With r2SCAN+rVV10, we obtain for C17H11N3O3 (P21) an electron effective mass of 11.00 m_e.

With BEEF-vdW, we obtain for MgCd5S6 (C222, no. 21) an electron effective mass of 0.16 m_e.

Calculations on SnS2 (I-42d, no. 122) with PBEsol+D3(BJ) yield an electron effective mass of 0.37 m_e.

Calculations on C7H17NO7S (P-1) with r2SCAN+rVV10 yield an electron effective mass of 1.00 m_e.

Calculations on tetragonal Ru2Si3 with r2SCAN yield an electron effective mass of 1.40 m_e. In experiments on Ru2Si3 (orthorhombic, Pbcn), the electron mass is 3.9 m_e (Hall mobility and Seebeck).

Calculations on an atomically thin sheet of LiH2N (C2/c, no. 15) (2 layers) with HISS yield an electron effective mass of 0.71 m_e.

Calculations on BaSnOTe (Pnma, no. 62) with r2SCAN+rVV10 yield an electron effective mass of 0.27 m_e.

With r2SCAN+rVV10, we obtain for P3N3Cl3F3 (Cmc2_1, no. 36) an electron effective mass of 1.00 m_e.

With rev-vdW-DF2, we obtain for Pb3Mg2S5 (R-3m) an electron effective mass of 0.31 m_e.

With r2SCAN, we obtain for CsHgAlF6 (Imma, no. 74) an electron effective mass of 0.80 m_e.

With MS-PBEl, we obtain for Na2AlGaS4 (I-4) an electron effective mass of 0.35 m_e.

With r2SCAN, we obtain for GdY3Ga4O12 (Pm, no. 6) an electron effective mass of 0.48 m_e.

Calculations on C16H16O2 (P2_1/c, no. 14) with r2SCAN+rVV10 yield an electron effective mass of 2.20 m_e.

Calculations on Na14Cd2O9 (P-3, no. 147) with r2SCAN yield an electron effective mass of 0.36 m_e.

Calculations on CsRbGeOSe2 (P-1) with r2SCAN+rVV10 yield an electron effective mass of 0.41 m_e.

With HSEsol, we obtain for C8H9NSe (P-1, no. 2) an electron effective mass of 1.41 m_e.

With LDA, we obtain for SnS2O8 (C2/m, no. 12) (at 2 GPa) an electron effective mass of 0.75 m_e.

Calculations on CoGaF5 (C2/c, no. 15) with r2SCAN+U yield an electron effective mass of 4.90 m_e.

Calculations on Ba2ZnTeSe5 (Cmc21) with r2SCAN+rVV10 yield an electron effective mass of 0.35 m_e.

With PBEsol+U, we obtain for ordered Zr0.5Ti0.5O2 (I4_1md, no. 109) an electron effective mass of 1.09 m_e.

With r2SCAN, we obtain for K2(N3)I (P4/mbm, no. 127) an electron effective mass of 0.77 m_e.

With optB88-vdW, we obtain for C5H7N11O6 (P-1, no. 2) an electron effective mass of 4.50 m_e.

Calculations on Cs2LiSrCl5 (Cmc2_1, no. 36) with r2SCAN+rVV10 yield an electron effective mass of 0.53 m_e.

With r2SCAN+rVV10, we obtain for RbLiPuTe3 (Cmcm, no. 63) an electron effective mass of 3.80 m_e.